Simulation summary

r2SCAN+U predicts that Zn2Ni3AlO8 [P-1] has a density of 5.64 g/cm³.
r2SCAN meta-GGA predicts that V2ScB6 [P6/mmm, hexagonal] has a density of 4.65 g/cm³, a cohesive energy of 6.43 eV/atom and a states at Fermi level of 0.31 per eV per atom.